Simulation summary

formula; symmetry; theory; result
Pt₇Ga₃; Pmc2₁, No. 26; PBE; "conventional cell volume 307.0 Å³; number of atoms in the cell 20; volume per atom 15.35 Å³"
LiAgSe; P4/nmm; PBE+D3(BJ); conventional cell volume (Z = 2) 104.6 Å³
YFCl2; P63/mmc; r²SCAN+D3(BJ); conventional cell volume (Z = 2) 170.0 Å³
ZrTe₂S₆; C2/m, No. 12; optB88-vdW; "conventional cell volume 448.3 Å³; number of formula units Z 2"
Tl₃NaS₂; P-4m2, No. 115; r2SCAN; "conventional cell volume 183.1 Å³; number of atoms in the cell 6"
Zr₂RuZn; P4/mmm, No. 123; HSE06; "conventional cell volume 71.28 Å³; number of formula units Z 1; volume per atom 17.82 Å³"
LiBC; P6₃/mmc, No. 194; optB86b-vdW; "conventional cell volume 45.60 Å³; number of atoms in the cell 6"
Ti₃MoC₄; R-3m, No. 166; HSE03; conventional cell volume (hexagonal axes, Z = 3) 239.6 Å³
LiGaS₂; I-42d, No. 122; rev-vdW-DF2; "conventional cell volume (16 atoms) 322.6 Å³; volume per atom 20.16 Å³"
Ca₂Rh₃Sb; R-3m, No. 166; r2SCAN; "conventional cell volume (hexagonal axes, Z = 3) 342.5 Å³; volume per atom 19.03 Å³"
Mg₂Cr₅S₇; P1, No. 1; r2SCAN; conventional cell volume (Z = 1) 236.3 Å³
BaCrO₄; I4₁/a, No. 88; r2SCAN; "conventional cell volume 375.6 Å³; number of atoms in the cell 24; volume per atom 15.65 Å³"
Zn2SnGeW2O12; P-3; PBEsol; "conventional cell volume 192.0 Å³; number of formula units Z 1"
RbZnCl₃; P6₃/mmc, No. 194; optB88-vdW; "conventional cell volume 255.4 Å³; number of atoms in the cell 10; volume per atom 25.54 Å³"
Hf2SSe3; P21/m; r²SCAN+D3(BJ); "conventional cell volume 295.1 Å³; number of formula units Z 2"
SrMg₂P₂; P-3m1, No. 164; r²SCAN+rVV10; conventional cell volume (5 atoms) 115.1 Å³